- Sc2W4Zn3C3 [C2/c]: r2SCAN meta-GGA NN W–C separation 2.06 Å, NN Sc–C separation 2.31 Å, first-neighbor distance r(Zn–Zn) 2.66 Å
- MgZn4Se4Te [Imm2, orthorhombic]: r2SCAN meta-GGA (remark: without LO-TO splitting) ω_max(Γ) 326 cm⁻¹
- LaAu2F8 [I422]: r2SCAN meta-GGA saturation magnetization 0.064 T
- intermetallic Ba3Ga2Sn4 [C2/m, monoclinic]: r2SCAN meta-GGA elastic stiffness constant C44 42.9 GPa, elastic stiffness constant C55 26.8 GPa, elastic stiffness constant C66 19.8 GPa, elastic stiffness constant C15 -14.6 GPa, elastic stiffness constant C25 4.9 GPa, elastic stiffness constant C35 -2.5 GPa
- Cs7Ca4(N3)15 [P-1, triclinic]: r2SCAN meta-GGA computed energy band gap 4.40 eV
- I4/mmm Sm2O2Te(103) on I4/mmm Bi2O2Se(103): r2SCAN+rVV10 with HSE06 band edges (remark: 4f levels left out) valence-band edge of Sm2O2Te above that of Bi2O2Se 0.81 eV
- Ba2SrWO6 [I4/m], (100) surface, ending in O over O and Ba2SrWO2, from the bulk band edges: HSE06 hybrid DFT surface ionization energy 6.57 eV
- trigonal ZrS2(0001)/trigonal AlAsO4(0001) heterointerface: r2SCAN+rVV10 with HSE06 band edges valence-band edge of ZrS2 above that of AlAsO4 1.84 eV, conduction-band edge of ZrS2 above that of AlAsO4 -2.72 eV
- Ca5In [P4/mmm]: r2SCAN meta-GGA imaginary dielectric function ε2 (interband only) at 3 eV 3.4, imaginary dielectric function ε2 (interband only) at 5 eV 3.0
- zirconium nickel silicide (ZrNiSi) [Pnma, orthorhombic]: r2SCAN + spin-orbit coupling (remark: The undoped crystal's own electrons and holes change the coefficient by 10 μV/K or more up to 10²¹ per cm³ at 300 K, up to 10²¹ at 600 K and up to 10²¹ at 900 K, and the second set's often at heavier doping and lower temperature too. Those values, of which some even have their sign reversed, hang on the overlap, and on giving electrons and holes the same relaxation time. HSE06 gives these bands no gap) Seebeck coefficient along a at zero doping and T = 300 K 9 uV/K, Seebeck coefficient along a at zero doping and T = 600 K -1 uV/K, Seebeck coefficient along a at zero doping and T = 900 K -20 uV/K, intrinsic Seebeck coefficient along the b axis at 300 K -41 uV/K, intrinsic Seebeck coefficient along the b axis at 600 K -39 uV/K, intrinsic Seebeck coefficient along the b axis at 900 K -32 uV/K
- RbCaBrI2 [P21/m]: r2SCAN meta-GGA computed Eg^dir 4.330 eV
- SnGe4Pb7 [P3m1, trigonal]: r2SCAN+SOC DOS within ~0.4 eV of EF 0.532 states/eV per atom
- intermetallic Pd2CuSn4 [R-3m, rhombohedral], +3% (11-20) biaxial strain, out-of-plane dimension fixed: r2SCAN meta-GGA DOS within ~0.2 eV of EF 0.384 states/eV per atom, energy relative to the unstrained structure 21.93 meV per atom, mean in-plane stress σ∥ (positive = tensile) 5.179 GPa
- amorphous Zn0.42Ga0.3Sn0.28O1.43: r2SCAN+rVV10 (remark: a learned potential made the glass) ρ 5.80 g/cm3
- InSb2Se [Cm, monoclinic]: r2SCAN+rVV10 electronic DOS at the Fermi energy 0.24 per eV per atom
- HfxTi1−xO2 (x = 0.875) [P21/c, monoclinic], random solid solution: r2SCAN meta-GGA V/N 11.3 Å^3/atom
- rubidium tetrafluoroaluminate (RbAlF4) [P4/mbm, tetragonal]: r2SCAN meta-GGA effective mass of electrons 0.51 m_0
- scandium pyrogermanate (Sc2Ge2O7) [Fd-3m, cubic]: r2SCAN meta-GGA mass density 5.19 g/cm3, energy relative to the most stable decomposition products -10 meV per atom, atomization energy per atom 5.99 eV atom⁻¹
- PdTeI2 [P-1, triclinic], conduction electrons: HSE06 + spin-orbit coupling Seebeck coefficient at 300 K and a carrier concentration of 1e+18 cm⁻³ -459 uV/K, Seebeck coefficient at 300 K and a carrier concentration of 1e+19 cm⁻³ -265 uV/K, Seebeck coefficient at 300 K and a carrier concentration of 1e+20 cm⁻³ -99 uV/K, Seebeck coefficient at 300 K and a carrier concentration of 1e+21 cm⁻³ -43 uV/K
- lanthanum copper phosphide (La3Cu3P4) [C2/m, monoclinic], without spin polarization: r2SCAN meta-GGA E_form -1.12 eV atom⁻¹
- C2As2F12N2Te4 [P21/c, monoclinic]: r2SCAN+D3(BJ) V/N 18.4 Å^3/atom
- Ag2GeTeS2 [Imm2]: HSE06 hybrid DFT computed lowest direct bandgap 0.97 eV, computed Eg^SOC 0.94 eV
- Ga2AlSb3 [I-4m2]: r2SCAN+rVV10 and r2SCAN (remark: signs depend on the cell's orientation) piezoelectric charge coefficient d15 -4.0 pC/N, piezoelectric charge coefficient d31 -1.9 pC/N
- Sr3V2O8 [R-3m], holes: r2SCAN + spin-orbit coupling maximum PF/τ at 300 K 29 ×10¹⁰ W/(m K² s), maximum PF/τ at 600 K 39 ×10¹⁰ W/(m K² s), maximum PF/τ at 900 K 38 ×10¹⁰ W/(m K² s)
- Pm-3m HoHg(111) on P63mc BeO(10-10): r2SCAN+rVV10 minimum atom–atom distance between film and substrate 2.32 Å, dipole-induced potential shift at the interface -0.241 eV
- VWS3Se [P3m1], at 2 GPa: HSE06+D3(BJ) computed energy band gap 0.00 eV
- zircon-type hafnium silicate, V_O-V_Si: r2SCAN meta-GGA (remark: v_O–v_Si can rearrange into a lower defect) metastable acceptor ionization energy (0/-) 1.46 eV, metastable (-/2-) double acceptor level above the valence band 1.65 eV
- magnesium selenide (MgSe2) [Pnnm, orthorhombic]: GGA-PBEsol Hill shear modulus 22.86 GPa, VRH Young's modulus 59.97 GPa, Poisson's ratio (Voigt–Reuss–Hill average) 0.312, longitudinal wave velocity of the polycrystalline aggregate 4.344 km/s, transverse wave speed cT in a polycrystalline solid 2.273 km/s
- Cs2NiBrCl5 [I4mm, tetragonal], ε_biax = +1.2% in the (001) plane: MS0 computed Eg^dir 1.222 eV
- molybdenum phosphide (MoP) [I41md, tetragonal]: r2SCAN meta-GGA one-dimensional r.m.s. amplitude of vibration of molybdenum atoms at 0 K 0.031 Å, one-dimensional r.m.s. amplitude of vibration of phosphorus atoms at 0 K 0.042 Å
- samarium holmium chloride (SmHoCl3) [C2/m, monoclinic]: r2SCAN+rVV10 effective electron mass in the b direction 0.94 m_0, electron effective mass me* at 5° from c 1.5 m_0, me* at 5° from the (100) plane normal 11 m_0
- SnGeO4 [Cm, monoclinic]: r2SCAN meta-GGA (remark: doubtful: two programs disagree under PBEsol) effective mass of electrons 0.24 m_0